According to r2SCAN, Ga4InAs2Sb3 in Imm2 has a unit cell volume of 549.9 Å³, a number of formula units Z of 2 and a volume per atom of 27.49 Å³. At the HSE06 level, CaTiCl6 in R-3 shows a unit cell volume (hexagonal axes) of 623.0 Å³ and a number of atoms in the cell of 24. At the OFR2 level, WAu4 in R-3m shows a cell volume V (hexagonal axes, Z = 3) of 251.7 Å³. According to r2SCAN, BaHf2CuP4 in Cmcm has a volume of the unit cell (32 atoms) of 667.2 Å³. At the r2SCAN+rVV10 level, TiVO4(NO3) in P6_3mc shows a cell volume V of 286.2 Å³, a number of atoms in the cell of 20 and a volume per atom of 14.31 Å³. At the PBEsol level, Pt2Ni2GeSi3 in Pm shows a unit cell volume (8 atoms) of 110.8 Å³. At the r2SCAN level, BaCu2Ga in P6_3/mmc shows a cell volume (Z = 2) of 179.7 Å³. At the r2SCAN+rVV10 level, Mg4Te3Se in P-4m2 shows a volume of the unit cell of 251.1 Å³ and a number of atoms in the cell of 8.